Simulation summary

With r2SCAN meta-GGA, we obtain for tetragonal B1 Nb4 Zn1 in P4/mcc an average Bader volume of Nb of 16.1 Å^3, an average Bader volume of Zn of 15.7 Å^3 and an average Bader volume of B of 11.4 Å^3.

Calculations on W2Mn5AlB2 in P4/mbm with r2SCAN meta-GGA yield an average Bader volume of W of 15.2 Å^3, an average Bader volume of Mn of 11.3 Å^3, an average Bader volume of Al of 7.8 Å^3 and an average Bader volume of B of 8.8 Å^3.

With r²SCAN+rVV10, we obtain for rhombohedral ordered Ba3As0.5P1.5 in R3 an average Bader volume of Ba of 34.4 Å^3, an average Bader volume of As of 55.8 Å^3 and an average Bader volume of P of 50.6 Å^3.

With r²SCAN+rVV10, we obtain for triclinic C19H11NO3 in P-1 an average Bader volume of C of 9.9 Å^3, an average Bader volume of H of 6.1 Å^3, an average Bader volume of O of 17.4 Å^3 and an average Bader volume of N of 10.9 Å^3.

Calculations on orthorhombic As1 Ni1 Sb1 in Pmn2_1 with r2SCAN meta-GGA yield an average Bader volume of Ni of 12.8 Å^3, an average Bader volume of Sb of 22.6 Å^3 and an average Bader volume of As of 20.4 Å^3.

Calculations on K3GdCl6 in P21/c with r²SCAN+rVV10 yield an average Bader volume of K of 21.5 Å^3, an average Bader volume of Gd of 16.0 Å^3 and an average Bader volume of Cl of 36.7 Å^3.

With r2SCAN meta-GGA, we obtain for trigonal Rh1 Sn4 in P3_121 an average Bader volume of Rh of 20.5 Å^3 and an average Bader volume of Sn of 24.0 Å^3.

With r2SCAN meta-GGA, we obtain for K3LiPb2O6 in C2/m an average Bader volume of K of 17.4 Å^3, an average Bader volume of Li of 3.6 Å^3, an average Bader volume of Pb of 14.4 Å^3 and an average Bader volume of O of 15.4 Å^3.

With r²SCAN+U+rVV10, we obtain for (NH4)2CrF6 in P-3m1 an average Bader volume of N of 13.6 Å^3, an average Bader volume of H of 2.3 Å^3, an average Bader volume of Cr of 6.3 Å^3 and an average Bader volume of F of 13.7 Å^3.

With r2SCAN meta-GGA, we obtain for cubic B6 Ga3 Ni20 in Fm-3m an average Bader volume of Ni of 10.2 Å^3, an average Bader volume of Ga of 11.2 Å^3 and an average Bader volume of B of 7.1 Å^3.

With r2SCAN meta-GGA, we obtain for tetragonal Co1 Pd4 Pt4 in I4/mmm an average Bader volume of Co of 10.0 Å^3, an average Bader volume of Pd of 14.4 Å^3 and an average Bader volume of Pt of 16.4 Å^3.

Calculations on K2Mg2TeO6 in C2/m with r2SCAN meta-GGA yield an average Bader volume of K of 18.2 Å^3, an average Bader volume of Mg of 4.8 Å^3, an average Bader volume of Te of 8.6 Å^3 and an average Bader volume of O of 15.7 Å^3.

Calculations on monoclinic K1 O8 S2 Sb1 in P2_1/c with r2SCAN meta-GGA yield an average Bader volume of K of 19.5 Å^3, an average Bader volume of Sb of 19.0 Å^3, an average Bader volume of S of 3.6 Å^3 and an average Bader volume of O of 15.8 Å^3.

Calculations on orthorhombic Ag2 Au8 Si1 in Imm2 with r2SCAN meta-GGA yield an average Bader volume of Ag of 15.4 Å^3, an average Bader volume of Au of 19.3 Å^3 and an average Bader volume of Si of 9.7 Å^3.

With r2SCAN meta-GGA, we obtain for Sr2CuAu6Al in C2/m an average Bader volume of Sr of 19.8 Å^3, an average Bader volume of Cu of 14.4 Å^3, an average Bader volume of Au of 27.7 Å^3 and an average Bader volume of Al of 7.2 Å^3.

Calculations on rhombohedral Ir2 La3 Rh7 in R-3m with r2SCAN meta-GGA yield an average Bader volume of La of 19.7 Å^3, an average Bader volume of Rh of 17.7 Å^3 and an average Bader volume of Ir of 17.7 Å^3.